Computed values

K₅ClI₄ (space group #71) by rev-vdW-DF2 → conventional cell volume 821.7 Å³, number of formula units Z 2
Cs2NaMnI6 (space group P-3m1) by r2SCAN+U+rVV10 → conventional cell volume (10 atoms) 404.2 Å³, volume per atom 40.42 Å³
SrCaTi₂O₆ (space group #121) by PBE+U → conventional cell volume (20 atoms) 240.2 Å³, volume per atom 12.01 Å³
Ti₅Au₇ (space group #12) by DFT-r2SCAN → conventional cell volume 404.8 Å³, number of formula units Z 2
Ac4GaN5 (space group Cmc21) by r2SCAN+rVV10 → conventional cell volume (40 atoms) 764.0 Å³
VCr₃C₄ (space group #47) by PET-OMat-S (machine-learned potential) → conventional cell volume 68.57 Å³, number of formula units Z 1
Ta₃Co₈Al (space group #12) by EAM (force field) → conventional cell volume (24 atoms) 303.6 Å³, volume per atom 12.65 Å³
Li₃WO₃F₃ (space group #146) by DFT-PBEsol → conventional cell volume (hexagonal axes, Z = 3) 308.7 Å³
Ta₂BS (space group #194) by DFT-r2SCAN → conventional cell volume 112.2 Å³, number of atoms in the cell 8, volume per atom 14.03 Å³
InGaAl₂N₄ (space group #160) by SevenNet-0 (machine-learned potential) → conventional cell volume (hexagonal axes) 292.2 Å³, number of atoms in the cell 24
VReSe₄ (space group #187) by rev-vdW-DF2 → conventional cell volume (6 atoms) 119.1 Å³, volume per atom 19.84 Å³
rhombohedral Bi₂Se₃ (space group #166) by r2SCAN+D3 → conventional cell volume (hexagonal axes) 436.2 Å³, number of atoms in the cell 15, volume per atom 29.08 Å³
Na₂Mg₂BiP (space group #99) by DFT-r2SCAN → conventional cell volume 149.8 Å³, number of formula units Z 1, volume per atom 24.97 Å³
InAl₃P₂Sb₂ (space group #115) by r2SCANh+SOC → conventional cell volume 207.0 Å³, number of atoms in the cell 8, volume per atom 25.88 Å³
Ga₃NP₂ (space group #156) by PET-MAD-S 1.6 (machine-learned potential) → conventional cell volume (Z = 2) 205.7 Å³
BaGeOF4 (space group Pbcm) by DFT-r2SCAN → conventional cell volume (28 atoms) 377.7 Å³, volume per atom 13.49 Å³
Ni₂B (space group #140) by AM05 → conventional cell volume (12 atoms) 101.7 Å³
SrCaTc₂O₈ (space group #82) by DFT-r2SCAN → conventional cell volume 331.2 Å³, number of atoms in the cell 24, volume per atom 13.80 Å³
L11 PdPt by vdW-DF-cx → conventional cell volume (hexagonal axes) 89.14 Å³, number of formula units Z 3
ordered CdSe₀.₅Te₀.₅ (space group #115) by r2SCAN+rVV10+SOC → conventional cell volume 125.6 Å³, number of atoms in the cell 4, volume per atom 31.39 Å³
TaTi₃Zn₂Si₂ (space group #42) by PET-MAD-S 1.6 (machine-learned potential) → conventional cell volume (32 atoms) 477.8 Å³
EuYb₂SbI₃ (space group #123) by r2SCAN+rVV10 → conventional cell volume 253.7 Å³, number of atoms in the cell 7
BiSbS3 (space group Cm) by PBE+D3(BJ) → conventional cell volume (Z = 4) 484.2 Å³
AlSe (space group R3m) by r2SCAN+D3(BJ) → conventional cell volume (hexagonal axes, 12 atoms) 298.3 Å³